First-principles data

AlIn3S4 [C2/m], Cm order with 0% unlike pairs by DFT-HSE06 (remark: doubtful: it includes the strain energy of another functional's geometry) => energy difference ΔE with respect to the Pm ordered configuration 6.554 meV atom⁻¹